Calculated properties

NaMg2AlS4 (space group I-42m) / r2SCAN+D4 / cell volume (16 atoms) 358.8 Å³
Zn2Sc2O5 (space group Pnma) / r2SCAN meta-GGA / cell volume (Z = 8) 870.5 Å³ / volume per atom 12.09 Å³